At the DFT (PBEsol) level, Mg2InO2(BO3) (space group P2/m) shows a volume of the unit cell (Z = 2) of 189.0 Å³.